DFT results

Within r2SCAN+rVV10, Sn4O9P2 (I-42m) is found to have a theoretical density of 4.46 g cm⁻³, a formation energy with respect to competing phases of 122 meV per atom and an E_coh of 4.94 eV/atom.